MnCo3Ga2 in Cmmm, (001) surface, ending in half a plane of MnGa2 over 3 Co by DFT-r2SCAN => specific surface energy 2.08 J/m^2